First-principles data

rVV10 run on TaWS2Se2 [P3m1] finished: volume of the unit cell = 124.3 Å³, number of formula units Z = 1
DFT-r2SCAN run on Ce₄CNH₂ [P2/m] finished: unit-cell volume = 137.5 Å³, number of formula units Z = 1
r²SCAN+rVV10 run on ordered InBr₀.₅Cl₀.₅ [Amm2] finished: unit cell volume = 237.9 Å³, number of atoms in the cell = 8, volume per atom = 29.74 Å³
PET-OMat-S+D3(BJ) (machine-learned potential) run on Sb2SSe2 [C2/m] finished: conventional cell volume = 255.9 Å³, number of atoms in the cell = 10